Calculated properties

amorphous Si₉₁O₉ (2.122 g/cm3)
functional: r2SCAN+rVV10
remark: a learned potential made the glass
vibrational entropy (300 K): 2.49 k_B per atom
ZPE: 61.1 meV/atom

amorphous Si₀.₉₅B₀.₀₅O₀.₂₈N₁.₁₃
functional: r2SCAN+rVV10
remark: a learned potential made the glass
vibrational entropy (300 K): 1.24 k_B per atom
ZPE: 112 meV/atom

amorphous Si50Ca29B21 oxynitride with 13% N
functional: r2SCAN+rVV10
remark: a learned potential made the glass
vibrational entropy (300 K): 1.82 k_B per atom
ZPE: 99.6 meV/atom

amorphous ZnO–Ga₂O₃–MgO (65.9 mol% ZnO, 13.6 mol% Ga₂O₃, 20.5 mol% MgO)
functional: r2SCAN+rVV10
remark: a learned potential made the glass
vibrational entropy (300 K): 2.56 k_B per atom
ZPE: 63.5 meV/atom